Simulation summary

With r2SCAN+rVV10, we obtain for F2Ge (No. 19) a net magnetic moment of 0.00 μB/formula unit.

With PBEsol, we obtain for Cu3I2O4Sr2 (No. 139) (remark: doubtful) a net magnetic moment of 0.00 μB/formula unit.

With optB86b-vdW, we obtain for AcCl2F (No. 194) a net magnetic moment of 0.00 μB/formula unit.

Calculations on LaSb (No. 194) with PBE yield a net magnetic moment of 0.00 μB/formula unit.

Calculations on Cl2CuO2Sr2 (No. 139) with revPBE (remark: it relaxed far from the starting structure) yield a net magnetic moment of 0.00 μB/formula unit.

With HSE06, we obtain for AlIn3Sb4 (No. 215) a net magnetic moment of 0.00 μB/formula unit.

With r2SCAN+rVV10, we obtain for Ga3HgLiSb4 (No. 215) a net magnetic moment of 0.00 μB/formula unit.

Calculations on Ga4O3 (No. 19) with r²SCAN yield a net magnetic moment of 0.00 μB/formula unit.